Simulation summary

| Formula | Space group | Case | Functional | Remark | Result |
|---|---|---|---|---|---|
| Sn4SSeTe2 | #160 | under biaxial strain of +3.6% in the (11-20) plane | PET-OMat-S (machine-learned potential) | - | mean in-plane stress σ$_{∥}$ (positive = tensile) 1.564 GPa |
| Na$_{2}$TeO$_{3}$(100) surface | P2$_{1}$/c | outermost layer O, subsurface Na$_{2}$TeO, from the bulk band edges | r²SCAN | - | surface ionization potential (IP) 4.85 eV |
| CrLaBaO$_{4}$ | I4mm | calculated at 300 K | r²SCAN+U | - | median heat-carrier MFP 36 nm; median group velocity of heat-carrying phonons 3.1 km s⁻¹; κ-weighted median phonon relaxation time 10 ps |
| CuP$_{2}$Se | Pbca | interstitial H | DD-RSH-CAM | - | (+1/-1) transition level above the valence band 0.76 eV; (+1/-1) transition level below the conduction band 0.75 eV |
| Sc$_{6}$Ge$_{2}$SiTe$_{3}$ | C2/m | - | r²SCAN | - | 3d-projected local density of states at the Fermi level per eV per scandium atom 0.19; 4s-projected local density of states at the Fermi level per eV per germanium atom 0.00; 4p-projected local density of states at the Fermi level per eV per germanium atom 0.11; 3p-projected local density of states at the Fermi level per eV per silicon atom 0.10; 5s-projected local density of states at the Fermi level per eV per tellurium atom 0.001; 5p-projected local density of states at the Fermi level per eV per tellurium atom 0.069 |
| CsCoS$_{2}$O$_{8}$ | P$\bar{1}$ | - | r²SCAN+U | - | shortest S–O distance 1.45 Å; shortest Co–O distance 1.92 Å; shortest Cs–O distance 3.09 Å |
| Ca3Ga2P4 | C2/c | P vacancy, site 8f at 0.15 0.09 0.94, in the growth that favours it most | r²SCAN with HSE06 band edges | further charges may be stable | defect formation energy ΔH$_{D}$,q (q = -3, E$_{F}$ = E$_{V}$) 5.95 eV |
| Ir$_{5}$Rh$_{2}$Cr | I4/mmm | - | r²SCAN | - | saturation magnetic polarisation J$_{s}$ 0.11 T; spin polarization of the density of states at the Fermi level 8 % |
| Pt$_{4}$Y$_{2}$La | Immm | - | r²SCAN | - | elastic stiffness constant C$_{44}$ 18.5 GPa; elastic stiffness constant C$_{55}$ 19.6 GPa; elastic stiffness constant C$_{66}$ 45.4 GPa |
| LaInSi2 | P-3m1 | - | PET-OMAD-S (machine-learned potential) | - | lowest Γ-point phonon frequency excluding acoustic modes (imaginary reported as negative) 53.65 cm^-1 |
| Mn$_{2}$ZrGeC | Cmcm | - | r²SCAN | - | DOS at E$_{F}$ 0.41 per eV per atom |
| RbBBr$_{4}$ | Cmcm | - | HSE06 | - | calculated minimum direct band gap 5.97 eV; calculated E$_{gap}$ with SO coupling 5.88 eV |
| Nb$_{2}$CuTe$_{4}$ | Pm | - | r²SCAN+rVV10 | - | elastic shear modulus 34 GPa; elastic modulus (E) 87 GPa |
| TiMnAl2 | P4/mmm | (110) surface, 3.9 Å film | PBEsol+SOC | - | workfunction 4.25 eV |
| RhAgZnH$_{6}$ | F$\bar{4}$3m | - | HSE06+BSE | - | optical gap (lowest bright exciton) 2.882 eV; n$_{BSE}$(589 nm) 2.920 |
| Sn$_{2}$BaLi$_{3}$ | C2/m | - | Eliashberg theory (on r²SCAN's linear response, with PBEsol's spin-orbit correction) | - | Sommerfeld coefficient γ (r2SCAN, SOC-corrected where applicable) 5.81 mJ/(mol K²); anisotropic Migdal–Eliashberg critical temperature T$_{c}$ (r²SCAN, SOC-corrected where applicable) 0.0 K; electron-phonon interaction constant λ 0.37; isotropic Eliashberg T$_{c}$ (r2SCAN, SOC-corrected where applicable) 0.0 K; λ × mean-squared phonon energy from r2SCAN (SOC correction included, if any) 107 meV²; Allen-Dynes logarithmic average frequency ω$_{ln}$ (r2SCAN, any SOC correction included) 10.2 meV |
| SnRbCsCl$_{4}$ | I4mm | - | r²SCAN+rVV10 | - | average Cs Bader charge 0.88 e; average Rb Bader charge 0.89 e; average Sn Bader charge 1.32 e; average Cl Bader charge -0.77 e |
| α-BeI$_{2}$ | - | self-trapped hole polaron | r²SCAN+rVV10 | - | polaron binding energy 0.20 eV; height of the level above the top of the valence band 0.85 eV; energy cost of the lattice distortion 0.65 eV |
| InAgTeS | Cc | - | r²SCAN+rVV10 and r²SCAN | - | largest longitudinal piezoelectric stress constant 0.27 C/m²; maximum d$_{33}$ over all directions 6.4 pC/N; highest shear-mode piezoelectric charge coefficient 13.5 pC/N; magnitude of the hydrostatic piezoelectric strain constant 1.1 pC/N; largest longitudinal piezoelectric voltage constant 61.6 mV m/N; highest thickness coupling coefficient k_t² 0.9 % |
| Ac$_{2}$TmCs$_{3}$Se$_{6}$ | C2/m | - | HSE06 | 4f levels left out | calculated minimum direct band gap 3.22 eV; calculated E$_{gap}$ with SO coupling 2.83 eV; calculated direct gap E$_{g}$,dir with spin-orbit coupling included 3.09 eV |
| FeMg$_{3}$Y$_{4}$ | P4/mmm | - | r²SCAN | - | energy above the convex hull 70 meV/atom; cohesive energy E$_{c}$ 3.30 eV per atom; mass density 3.85 g/cm3 |
| HgGeF6 | R-3 | - | PBEsol | - | electron effective mass m* 0.54 m_e |
| ordered Mg$_{0.5}$Zn$_{0.5}$S | P$\bar{4}$m2 | - | r²SCAN | - | mass density 3.03 g/cm3; signed distance to the hull of all other phases (positive above) 31 meV/atom; cohesive energy E$_{c}$ 3.57 eV per atom |
| Na$_{3}$SbO$_{4}$ | P2/c | calculated at 300 K | r²SCAN | - | frequency ω at which the normalized cumulative κ$_{L}$ reaches 50% 61 cm^-1; frequency ω at which the normalized cumulative κ$_{L}$ reaches 90% 326 cm^-1 |